DFT results

r2SCAN with HSE06 band edges gives substitutional Mg on the Ac site (Mg(Ac)) in WAcTmO6 (#149) a photoluminescence linewidth at 300 K for recombination of a conduction-band electron with the defect in charge state 0 of 0.79 eV.
r2SCAN with HSE06 band edges predicts that the O self-interstitial (O(i)) in InSeO4H (#2) (at the defect's most favorable μ limit) (remark: further charges may be stable) has a defect formation energy at the valence band maximum (q = 0) of 0.98 eV and a defect formation energy at the valence band maximum (q = -2) of 7.93 eV.
r2SCAN+rVV10 gives PaBaRb2S4 (#10) a net magnetic moment μ of 0.1 μB/atom.
r2SCAN+rVV10 with HSE06 band edges gives a Te-on-Zn antisite (Te(Zn)) in zinc blende ZnTe (at the defect's most favorable μ limit) an E_form (EF at midgap) of 1.85 eV.
PET-OMat-S (machine-learned potential) predicts that RhFeTi4 (#123) has an atomic volume of 15 Å³/atom.
r2SCAN+U gives Ni5SnO10B2 (#62) an electric field gradient (EFG) Vzz at tin nuclei of 13.9 ×10²¹ V/m² and a Sn quadrupolar asymmetry parameter ηQ of 0.49.
r2SCAN with HSE06 band edges gives a vacancy on the Mg sublattice (V(Mg)) in kotoite (magnesium orthoborate) (at (0, 0, 0), Wyckoff 2a) a number of unpaired electrons (q = -1) of 1 and a number of unpaired electrons (q = -2) of 0.00.
r2SCAN+rVV10 gives BiSrBa (#129) a bulk modulus B0 of 27 GPa.